r2SCAN+U+rVV10 run on Cs2HgMnBr6 [Fm-3m] finished: cell volume (40 atoms) = 1300 Å³, volume per atom = 32.50 Å³
r²SCAN run on CoTiS2 [P-3m1] finished: cell volume = 126.5 Å³, number of atoms in the cell = 8
r2SCAN+rVV10 run on YRhOsS5 [Pca21] finished: cell volume (Z = 4) = 564.8 Å³, volume per atom = 17.65 Å³
r²SCAN run on Ti3PtBe3Si2 [P-62m] finished: cell volume (9 atoms) = 116.5 Å³
PBEsol run on Np2Rh2In [P4/mbm] finished: cell volume (10 atoms) = 198.7 Å³
r2SCAN+U run on CuCrO2 [R-3m] finished: cell volume (hexagonal axes, Z = 3) = 130.8 Å³
MACE-MPA-0 (machine-learned potential) run on Y2Si2S7 [C2/m] finished: cell volume = 546.5 Å³, number of atoms in the cell = 22, volume per atom = 24.84 Å³
PBEsol run on SnSi3S4Se4 [P1] finished: cell volume (12 atoms) = 300.8 Å³, volume per atom = 25.07 Å³
PBEsol run on MgPb2S2Se [I4/mmm] finished: cell volume (Z = 2) = 288.3 Å³
r²SCAN run on NaAuIn2 [Cmcm] finished: cell volume = 370.2 Å³, number of formula units Z = 4
r2SCAN+rVV10 run on AgGaSnSe4 [I-4] finished: cell volume = 373.9 Å³, number of formula units Z = 2, volume per atom = 26.71 Å³
r²SCAN run on BaNiGe [Pnma] finished: cell volume = 302.5 Å³, number of atoms in the cell = 12